DFT results

We ran HSE on rhombohedral CsTlV₂Br₈ (R3̄) and found that its largest sphere-integrated V moment magnitude is 1.75 μ_B. We ran HSE on Sr3Cu2O4F2 (I4/mmm) and found that its largest sphere-integrated Cu moment magnitude is 0.66 μ_B. When cubic Ra₂NiNpO₆ (Fm3̄m) is calculated with HSE, the largest sphere-integrated Ni moment magnitude is 1.71 μ_B and the largest sphere-integrated Np moment magnitude is 1.17 μ_B. When monoclinic Cu₃(TeO₃)₂I₂ (C2/m) is calculated with HSE, the largest sphere-integrated Cu moment magnitude is 0.72 μ_B. When triclinic BaCoRhO₆ (P1) is calculated with HSE, the largest sphere-integrated Rh moment magnitude is 1.09 μ_B, the largest sphere-integrated Co moment magnitude is 0.85 μ_B and the largest sphere-integrated O moment magnitude is 0.38 μ_B. When monoclinic YSc₃Se₂ (C2/m) is calculated with HSE, the largest sphere-integrated Sc moment magnitude is 0.16 μ_B and the largest sphere-integrated Y moment magnitude is 0.11 μ_B. We ran HSE on tetragonal K₄VCl₆ (P4/mnc) and found that its largest sphere-integrated V moment magnitude is 2.49 μ_B. We ran HSE on monoclinic LiMn(SO₄)(OH) (P2₁/c) and found that its largest sphere-integrated Mn moment magnitude is 4.24 μ_B. We ran HSE on CuMg2Nb2O8 (C2/c) and found that its largest sphere-integrated Cu moment magnitude is 0.78 μ_B. When SrCo2(PO4)2 (P-1) is calculated with HSE, the largest sphere-integrated Co moment magnitude is 2.60 μ_B. When cubic InVF₃ (Pm3̄m) is calculated with HSE, the largest sphere-integrated V moment magnitude is 2.28 μ_B. When NaPtF6 (P312) is calculated with HSE, the largest sphere-integrated Pt moment magnitude is 0.45 μ_B. We ran HSE on orthorhombic FeOBr (Pmmn) and found that its largest sphere-integrated Fe moment magnitude is 3.91 μ_B, its largest sphere-integrated Br moment magnitude is 0.19 μ_B and its largest sphere-integrated O moment magnitude is 0.18 μ_B.